When ZrAgZn17 (R3m, #160) is calculated with r2SCAN, the width of hyperbolic range is 0.00 eV and the mean interband ε2 from 800 to 2500 nm is 62.
We ran r2SCAN on BaPt2Cd4 (P42/mnm, #136) and found that its width of hyperbolic range is 0.00 eV and its mean interband ε2 from 800 to 2500 nm is 26.